Computed values

CsGaH4 in F-43m by PET-OMAD-S (machine-learned potential) => unit cell volume (Z = 4) 458.0 Å³, volume per atom 19.08 Å³
rhombohedral Sn4Cd3HgSe8 in R3m by HSE06+D3 => unit cell volume (hexagonal axes) 1476 Å³, number of formula units Z 3
orthorhombic PtPb3S4 in Cmmm by DFT-PBEsol => volume of the conventional unit cell (Z = 2) 380.2 Å³
Hf2MnVPt4 in Cmmm by DFT-HSE06 => volume of the unit cell (Z = 2) 262.2 Å³
Cs2AuI in P4/mmm by SevenNet-l3i5 (machine-learned potential) => unit cell volume 185.1 Å³, number of atoms in the cell 4
CdSnSSe in P-6m2 by DFT-HSE06 => unit-cell volume (Z = 2) 192.5 Å³
orthorhombic Li3Au2I5 in C222 by r2SCAN+rVV10 => unit cell volume 1305 Å³, number of formula units Z 4, volume per atom 32.63 Å³
SrLuCuS2Se in Cmcm by DFT-r2SCAN => unit cell volume (Z = 4) 538.2 Å³, volume per atom 22.42 Å³
cubic ScNbAl4 in F-43m by MACE-MPA-0 (machine-learned potential) => cell volume V 405.8 Å³, number of formula units Z 4
tetragonal SrSO4 in I41/amd by DFT-r2SCAN => unit cell volume (Z = 4) 337.0 Å³
Al3PAs2 in P3m1 by DFT-r2SCAN => cell volume V 132.2 Å³, number of atoms in the cell 6
rhombohedral Ga4NP2Bi in R3m by DFT (LDA) => conventional cell volume (hexagonal axes) 475.7 Å³, number of formula units Z 3